When SrCaSn2O6 (Fm-3m) is calculated with SevenNet-l3i5 (machine-learned potential), the cell volume V is 546.8 Å³ and the number of atoms in the cell is 40.
We ran DFT-PBEsol on Ba2Fe2OSe2Cl2 (I4/mmm) and found that its volume of the conventional unit cell (Z = 2) is 381.6 Å³.
When chalcostibite CuSbS2 (Pnma) is calculated with r2SCAN+rVV10, the conventional cell volume (Z = 4) is 328.8 Å³.
We ran PBEsol+D3(BJ) on tetragonal Rb10CuAuO4Te2 (I4/mmm) and found that its cell volume (36 atoms) is 1115 Å³.
We ran MACE-MPA-0 (machine-learned potential) on LaZnPS (R-3m) and found that its volume of the unit cell (hexagonal axes) is 560.1 Å³ and its number of formula units Z is 6.
We ran DFT (r2SCAN) on monoclinic Hf2Ti5In5 (C2/m) and found that its volume of the unit cell (Z = 2) is 473.8 Å³.
We ran DFT-PBEsol on orthorhombic Ir2Ni (Immm) and found that its cell volume V is 77.52 Å³ and its number of atoms in the cell is 6.
We ran PET-MAD-S 1.6 (machine-learned potential) on BaSrAgAs (F-43m) and found that its conventional cell volume (Z = 4) is 489.8 Å³.
We ran DFT (r2SCAN) on monoclinic TaNb2W3 (P2/m) and found that its cell volume (Z = 1) is 100.7 Å³ and its volume per atom is 16.79 Å³.
We ran DFT-PBEsol on triclinic Ca4Zn3HgAs4 (P1) and found that its unit cell volume is 273.5 Å³ and its number of formula units Z is 1.
When trigonal CsAu3Se2 (P-3m1) is calculated with DFT-PBEsol, the unit cell volume is 177.6 Å³, the number of atoms in the cell is 6 and the volume per atom is 29.60 Å³.
When tetragonal CuAu2Zn (P4/mmm) is calculated with DFT (r2SCAN), the unit cell volume (Z = 1) is 60.25 Å³ and the volume per atom is 15.06 Å³.
When MoAl3 (Immm) is calculated with DFT (r2SCAN), the unit cell volume (8 atoms) is 119.8 Å³.
When Ag4SnSb (P4/mmm) is calculated with PET-OMat-S (machine-learned potential), the cell volume (6 atoms) is 124.2 Å³.
We ran MACE-MPA-0 (machine-learned potential) on monoclinic NaSbSe2 (C2/c) and found that its unit-cell volume (16 atoms) is 446.9 Å³.
When hexagonal PtPd (P-6m2) is calculated with SCAN+rVV10, the unit-cell volume is 29.42 Å³ and the number of formula units Z is 1.